Computed values

Calculations on Cs2PdBr4Cl2 [#139] with r2SCAN+rVV10 yield an electron band mass of 0.62 m0. Calculations on Sc3O4Br [#123] with r²SCAN yield an electron band mass of 0.97 m0. With r²SCAN, we obtain for Mg2InPN4 [#31] an electron band mass of 0.31 m0. With r²SCAN, we obtain for Na2ThSnS4 [#10] an electron band mass of 1.00 m0. Calculations on Sr2NbMoO6 [#12] with r2SCAN+U yield an electron band mass of 0.77 m0. Calculations on Lu3AlO6 [#146] (at 9 GPa) with r²SCAN yield an electron band mass of 0.46 m0. Calculations on CsCrOsO6 [#149] with r²SCAN yield an electron band mass of 23.00 m0. Calculations on NaCd2InS4 [#8] with PBEsol yield an electron band mass of 0.17 m0.